hexagonal TiPdAl (P-62m); DFT (LDA); cell volume (Z = 3) 133.3 Å³; volume per atom 14.81 Å³
2H-WSe2 (P63/mmc); PET-MAD-S 1.6+D3(BJ) (machine-learned potential); cell volume 124.9 Å³; number of atoms in the cell 6
trigonal LaScSe3 (P3m1); DFT-PBEsol; cell volume 127.1 Å³; number of atoms in the cell 5; volume per atom 25.43 Å³
rhombohedral Mg2SnSiO6 (R3); rigid-ion Morse (force field); cell volume (hexagonal axes) 309.5 Å³; number of atoms in the cell 30; volume per atom 10.32 Å³
orthorhombic TaSi (Pnma); r2SCAN-L; cell volume (Z = 4) 121.9 Å³; volume per atom 15.23 Å³
tetragonal GeMoO4 (I41md); r2SCAN0; cell volume (Z = 4) 243.6 Å³; volume per atom 10.15 Å³
monoclinic Ta2W2O11 (C2/m); r2SCAN+rVV10; cell volume 412.8 Å³; number of atoms in the cell 30; volume per atom 13.76 Å³
monoclinic IrSnSe (P21/c); SevenNet-0+D3(BJ) (machine-learned potential); cell volume (Z = 4) 240.1 Å³; volume per atom 20.01 Å³
Hg3BeS4 (Amm2); DFT-r2SCAN; cell volume 364.4 Å³; number of atoms in the cell 16
trigonal BeCdSSe (P3m1); DFT-PBEsol; cell volume 82.16 Å³; number of atoms in the cell 4; volume per atom 20.54 Å³
Sc2GaN3 (I4/mmm); MACE-MPA-0+D3(BJ) (machine-learned potential); cell volume 129.3 Å³; number of atoms in the cell 12; volume per atom 10.78 Å³
orthorhombic Nb3Zr2W3 (Immm); CHGNet 0.3.0 (machine-learned potential); cell volume 295.9 Å³; number of atoms in the cell 16; volume per atom 18.49 Å³
tetragonal CdInGaSnAs4 (I-4); DFT-HSE06; cell volume 431.0 Å³; number of formula units Z 2
trigonal CsMnInCl6 (P312); r2SCAN+U+rVV10; cell volume (9 atoms) 288.2 Å³
Mg2Y2ZnAu3 (I4mm); r2SCAN+SOC; cell volume (16 atoms) 322.9 Å³; volume per atom 20.18 Å³
tetragonal NbTiN2 (P4/mmm); DFT-r2SCAN; cell volume (Z = 1) 40.64 Å³